Computed values

We ran r²SCAN on Y4Pt3Ag (R-3m) and found that its average Bader volume per Y atom is 15.0 Å³, its average Bader volume per Pt atom is 29.7 Å³ and its average Bader volume per Ag atom is 24.7 Å³. We ran r²SCAN on CdLi2Sb (Fm-3m) and found that its small-sphere absorption in water over the 400–700 nm range is 11 μm²/μm³ and its small-sphere absorption in water over the 700–1350 nm range is 11 μm²/μm³. When SrCa2InO (P4/mmm) is calculated with r²SCAN+rVV10, the 4d-projected local density of states at the Fermi level per eV per strontium atom is 0.66, the 3d-projected local density of states at the Fermi level per eV per calcium atom is 0.28, the 5s-projected local density of states at the Fermi level per eV per indium atom is 0.014, the 5p-projected local density of states at the Fermi level per eV per indium atom is 1.15 and the 2p-projected local density of states at the Fermi level per eV per oxygen atom is 0.010. When N incorporated on the O sublattice in aluminium tantalate (I41md) (Wyck. 8b, frac. coords. 0 0.19 0.76) is calculated with r²SCAN with HSE06 band edges (remark: further charges may be stable), the zero-phonon energy for electron capture at a centre of charge 0 is 2.65 eV. We ran r²SCAN on a dipotassium pentafluoroaluminate(110) slab (P4/mmm) (a half layer of K termination above F) and found that its direction-averaged surface stress (tensile positive) is -0.1 N/m. When Zn3Au2Y (P6/mmm) is calculated with r²SCAN, the Bader partial charge averaged over Y sites is 1.77 e, the Bader partial charge averaged over Au sites is -1.02 e and the Bader partial charge averaged over Zn sites is 0.09 e. We ran LDA on B2AsN (R3m) and found that its average DOS within approximately ±0.2 eV of the Fermi level is 0.056 states/eV per atom. When In5Pd2Sc4 (P2/m) is calculated with r²SCAN, the real part of the dielectric constant at a wavelength of 633 nm is -4.7 and the imaginary part of the dielectric constant at a wavelength of 633 nm is 17.